Sc3PS2 [Immm], temperature: 300 by PET-OMAD, anharmonic (SCPH), at 300 K, on a structure that the potential relaxed and DFT didn't → SCPH atomic volume at 300 K using a machine learning interatomic potential 17.62 Å^3/atom, lattice vibrational entropy at T = 300 K (SCPH, ML force field) 145.2 J/(mol K)
rock-salt YS [Fm-3m] by r2SCAN+rVV10, quasi-harmonic to first order, at constant pressure, with the electrons' part, if any → heat capacity at constant pressure at 300 K (r2SCAN) 47.2 J/(mol K)
CuGeS3 [P21/m] by r2SCAN+rVV10 → constant-volume heat capacity at 50 K 31.5 J/(mol K), constant-volume heat capacity at 100 K 64.0 J/(mol K), constant-volume heat capacity at 200 K 98.5 J/(mol K), constant-volume heat capacity at 298 K 111.5 J/(mol K), constant-volume heat capacity at 600 K 121.0 J/(mol K), constant-volume heat capacity at 1000 K 123.5 J/(mol K)
Y4ScSe5 (yttrium scandium selenide) [I4/m] by r²SCAN → E_hull 19 meV per atom, cohesive energy Ec 5.27 eV per atom, DOS(EF) 0.51 per eV per atom, unrenormalised electronic heat capacity coefficient 12.1 mJ/(mol K²), ρ 5.69 g/cm^3
Ta-V-Rh compound TaVRh2 [P4/mmm] by r²SCAN → E_hull 32 meV per atom, cohesive energy Ec 6.37 eV per atom, DOS(EF) 0.67 per eV per atom, unrenormalised electronic heat capacity coefficient 6.36 mJ/(mol K²), ρ 12.34 g/cm^3, DFT+SOC formation energy -0.496 eV per atom
Y-Ni-In compound YNiIn [P6_3/mmc] by PBEsol+DMFT → Sommerfeld coefficient γ 5.775 mJ/(mol K²)
Cu2SiS3 [Fdd2] by r²SCAN → 50 K vibrational entropy 18.0 J/(mol K), 100 K vibrational entropy 54.0 J/(mol K), 200 K vibrational entropy 118.8 J/(mol K), 298 K vibrational entropy 167.4 J/(mol K), 600 K vibrational entropy 264.6 J/(mol K), 1000 K vibrational entropy 339.0 J/(mol K)
Ba-Mg-Sn compound Ba2Mg3Sn4 [C2/m] by r²SCAN → E_hull 15 meV per atom, cohesive energy Ec 3.05 eV per atom, DOS(EF) 0.30 per eV per atom, unrenormalised electronic heat capacity coefficient 6.48 mJ/(mol K²), ρ 4.95 g/cm^3, DFT+SOC formation energy -0.585 eV per atom
LaBa2TeO6 [C2/m] by r²SCAN → E_hull 136 meV per atom, cohesive energy Ec 5.31 eV per atom, DOS(EF) 0.26 per eV per atom, unrenormalised electronic heat capacity coefficient 6.1 mJ/(mol K²), ρ 6.33 g/cm^3, DFT+SOC formation energy -2.567 eV per atom
pyrite-type MgTe2 by r2SCAN+rVV10 → constant-volume heat capacity at 50 K 31.2 J/(mol K), constant-volume heat capacity at 100 K 54.3 J/(mol K), constant-volume heat capacity at 200 K 68.1 J/(mol K), constant-volume heat capacity at 298 K 71.7 J/(mol K), constant-volume heat capacity at 600 K 74.1 J/(mol K), constant-volume heat capacity at 1000 K 74.4 J/(mol K)
norrishite (K0.5Li0.5MnSi2O6) by r2SCAN+U → constant-volume heat capacity at 50 K 21 J/(mol K), constant-volume heat capacity at 100 K 61 J/(mol K), constant-volume heat capacity at 200 K 126 J/(mol K), constant-volume heat capacity at 298 K 165 J/(mol K), constant-volume heat capacity at 600 K 218 J/(mol K), constant-volume heat capacity at 1000 K 237 J/(mol K)
amorphous Ni54Zr19Si27 (at.%) by r²SCAN (remark: a learned potential made the glass) → Fermi-level density of states 0.54 per eV per atom, bare Sommerfeld coefficient 1.6 ×10⁻⁴ k_B/K per atom